Computed values

ZrIr2In (I4/mmm) by DFT (PBEsol) => bulk modulus B0 216 GPa
C4H5N3 (C2/c) by r2SCAN+rVV10 => electron effective mass m* 3.80 m_e
Ti3LiO6 (Cm) by r2SCAN+U => computed smallest valence-to-conduction band separation at the same k-point 0.76 eV
copper(III) fluoride (Im-3) by DFT (r2SCAN) => Pugh's ratio B/G 1.37, longitudinal elastic wave velocity (vl) 5.35 km s⁻¹, shear-wave speed cs 3.25 km s⁻¹, average elastic wave velocity vm 3.59 km s⁻¹, Debye temperature TD 472 K, κ_min 1.3 W/m·K
FeHCl4 (P21/m) by r2SCAN+U+rVV10 => ΔE to next VB (same spin) 0.00 eV
Al(OH)2Cl·2H2O (C2/c) by r2SCAN+rVV10 => electron density-of-states effective mass 0.49 m_e, effective DOS Nc (T = 300 K) 8.5e+18 cm⁻³, energy offset of the second conduction band from the first 2.45 eV, hole effective mass mh* 17 m_e, hole density-of-states effective mass 20 m_e, valence band effective density of states Nv at 300 K 2.3e+21 cm⁻³
TlUP2O8 (P-3m1) by hybrid DFT (HSE06) => largest unsigned sphere-projected magnetic moment among uranium sites 0.88 Bohr magnetons
Bi6La5Ca (C2/m) by r2SCAN+rVV10 => enthalpy of formation -1.2 eV/atom
interface between VP and β-Ga2O3(100) by r2SCAN with HSE06 band edges (remark: this method failed its lab check) => Schottky barrier to the conduction band 0.00 eV, Schottky barrier to the valence band 4.19 eV
AlMo4TiC2 (P-6m2) by MACE-MPA-0 (machine-learned potential) => lowest ω_opt(Γ) (< 0 if imaginary) 28.09 cm⁻¹
ordered Ta0.5Nb0.5P (Pmm2) by HSE12s => V/N 16 Å³ per atom
Ag2CaSe2 (P-3m1) by r2SCAN+rVV10 => shear modulus μ 25 GPa, E 65 GPa
NiTeI2 (P2_1/m) by r2SCAN+U+rVV10 => V/N 33 Å³ per atom
Y2SiSe (P4/mmm) by HSEsol => lowest ω_opt(Γ) (< 0 if imaginary) 102.7 cm⁻¹
Mg5Au2 (Ibam) by DFT (r2SCAN) => ρλ figure of merit along the worst transport axis 12.4 ×10⁻¹⁶ Ω m²
Tl2Te3O7 (P-1) by DFT (r2SCAN) => band gap pressure coefficient -67.8 meV/GPa, computed hydrostatic deformation potential of the gap (dE_g/dlnV) 1.50 eV, computed logarithmic volume derivative of the minimum direct bandgap 1.05 eV, incompressibility K 22.2 GPa
Cr3GaS5 (P1) by DFT (r2SCAN) => single-crystal elastic constant C45 -0.4 GPa, single-crystal elastic constant C46 -0.9 GPa, single-crystal elastic constant C56 3.4 GPa
FeRuSc2 (P4/mmm) by WC => computed bandgap 0.0 eV
NiZrC (P-62m) by DFT (r2SCAN) => abs. cross section per particle volume (small sphere in water, 400–700 nm) 11 μm²/μm³, abs. cross section per particle volume (small sphere in water, 700–1350 nm) 5.2 μm²/μm³
CuKC2 (P4_2/mmc) by DFT (r2SCAN) => band gap pressure coefficient -119 meV/GPa, computed hydrostatic deformation potential of the gap (dE_g/dlnV) 1.90 eV, computed logarithmic volume derivative of the minimum direct bandgap 1.90 eV, incompressibility K 15.9 GPa
Ga3Sr4Ge (Pmm2) by DFT (r2SCAN) => bulk modulus B0 34 GPa
layered α-lithium aluminate by DFT (r2SCAN) => root mean square atomic displacement (Li, ∥ c, 298 K) 0.095 Å, rms thermal displacement of Li atoms normal to the c axis at 298 K 0.110 Å, root mean square atomic displacement (Al, ∥ c, 298 K) 0.063 Å, rms thermal displacement of Al atoms normal to the c axis at 298 K 0.052 Å, root mean square atomic displacement (O, ∥ c, 298 K) 0.064 Å, rms thermal displacement of O atoms normal to the c axis at 298 K 0.059 Å
wurtzite BeSe (P63mc) by DFT (r2SCAN) => computed bandgap 3.7 eV; vs expt.: BeSe (F-43m): band gap 4.0 eV
Al2Mg2O5 gate dielectric on 4H-SiC by DFT (r2SCAN) (remark: a learned potential made the glass) => density of the insulating layer 2.834 g/cm^3, optical permittivity of the dielectric 2.681
PtCoSc4 (I422), (321) slab by DFT (r2SCAN) => surface energy γ 1.5 J m⁻²
KTe2F9 (P-1) by r2SCAN+rVV10 => total magnetic moment per atom 0.0 μB/atom
Ti5Ga2Te2 (Cmce) by DFT (r2SCAN) => number of electrons in occupied 3d states per Ti atom 3.0, centroid of the occupied Ti 3d PDOS (EF = 0) -1.64 eV, number of electrons in occupied 4s states per Ga atom 1.2, centroid of the occupied Ga 4s PDOS (EF = 0) -7.01 eV, number of electrons in occupied 4p states per Ga atom 2.6, centroid of the occupied Ga 4p PDOS (EF = 0) -2.69 eV
Au6SrSi (R-3m) by MACE-MPA-0 (machine-learned potential) => elastic stiffness constant C11 122.6 GPa, elastic stiffness constant C12 69.90 GPa, elastic stiffness constant C13 69.98 GPa, elastic stiffness constant C33 89.00 GPa, elastic stiffness constant C44 -0.98 GPa
IrSc3O6 (R-3), biaxial ε∥ = -0.5%, (0001) plane by DFT (PBEsol) => energy difference ΔE with respect to the unstrained lattice 0.395 meV atom⁻¹, average in-plane stress (tensile positive) -0.989 GPa
C14H14Fe2O8Se (P-1), Mössbauer signal from 57Fe nuclei by r2SCAN+rVV10 => mean IS (rel. to alpha-iron) -0.20 mm/s
Rb2ThF6 (P-62m), electrons by HSE06 + SOC => maximum power factor per unit relaxation time (PF/τ) at 300 K 3.4 ×10¹⁰ W/(m K² s), maximum power factor per unit relaxation time (PF/τ) at 600 K 7.8 ×10¹⁰ W/(m K² s), maximum power factor per unit relaxation time (PF/τ) at 900 K 10 ×10¹⁰ W/(m K² s)
Y2Ca3P4 (Cmcm) by DFT (r2SCAN) => theoretical density 3.06 g/cm^3, cohesive energy (E_coh) 4.63 eV/atom